[PBEsol] MgO16Si2Ti3V2 (space group C2/m): formation energy from the elements = -2.75 eV/atom
[r²SCAN] Ag2AlBO4 (space group I-4), at 600 K: cutoff frequency for 50% of the phonon heat transport = 125 cm^-1, cutoff frequency for 90% of the phonon heat transport = 443 cm^-1